- TiVB2C [R-3m]: DFT (r2SCAN) unit cell volume (hexagonal axes, Z = 6) 259.8 Å³, volume per atom 8.660 Å³
- hcp Hf: PET-MAD-S 1.6 (machine-learned potential) unit cell volume (2 atoms) 45.03 Å³
- Sr2UP2O10 [C2/m]: hybrid DFT (HSE06) unit cell volume 430.3 Å³, number of atoms in the cell 30, volume per atom 14.34 Å³
- Cr2NiO10S2 [P-1]: PBE+U unit cell volume 178.4 Å³, number of atoms in the cell 15
- BaLaPt2Si2 [P21]: DFT (r2SCAN) unit cell volume 281.6 Å³, number of formula units Z 2
- LiNO4Zn [I-4]: MS-PBEl unit cell volume (Z = 2) 151.2 Å³
- Li2SiZn [P6_3/mmc]: DFT (r2SCAN) unit cell volume 124.9 Å³, number of atoms in the cell 8, volume per atom 15.61 Å³
- CuOScTe [P4/nmm]: SCAN+rVV10 unit cell volume 131.9 Å³, number of formula units Z 2, volume per atom 16.49 Å³
- SSiTe [P2_1/c]: DFT (LDA) unit cell volume (12 atoms) 326.3 Å³
- Fe3Te4 [R-3]: DFT (r2SCAN) unit cell volume (hexagonal axes, Z = 6) 980.7 Å³
- AuCo3 [Pm-3m]: DFT-PBEsol unit cell volume (Z = 1) 48.30 Å³
- GeSiTi2 [Immm]: PET-OMAD-S (machine-learned potential) unit cell volume 118.5 Å³, number of formula units Z 2
- Ca2MnO6Sb [P-1]: r2SCAN+U+rVV10 unit cell volume (Z = 2) 232.4 Å³
- AlGa3N2Sb2 [R3m]: r2SCAN+SOC unit cell volume (hexagonal axes, 24 atoms) 438.3 Å³
- BiCuIn2Se2 [I-4m2]: HISS unit cell volume (12 atoms) 342.1 Å³
- Al3Fe2Si [Fd-3m]: DFT (r2SCAN) unit cell volume 1235 Å³, number of atoms in the cell 96
- F5GaMg [C2/c]: DFT (r2SCAN) unit cell volume 327.4 Å³, number of formula units Z 4, volume per atom 11.69 Å³
- Sc6Sn2S [P-3m1]: BEEF-vdW unit cell volume (9 atoms) 198.9 Å³
- GeRb4SnTe6 [P1]: r2SCAN+rVV10 unit cell volume 498.8 Å³, number of atoms in the cell 12
- CdCsP [P4/nmm]: DFT (r2SCAN) unit cell volume (6 atoms) 180.4 Å³
- F6NaRb2Zn [Fm-3m]: DFT (r2SCAN) unit cell volume (Z = 4) 594.8 Å³
- AlV5 [Cmmm]: PET-MAD-S 1.6 (machine-learned potential) unit cell volume 164.0 Å³, number of atoms in the cell 12
- AlHSiSr [P3m1]: DFT (LDA) unit cell volume (4 atoms) 71.54 Å³
- Re3AlSi3B2 [Amm2]: DFT (r2SCAN) unit cell volume 209.3 Å³, number of formula units Z 2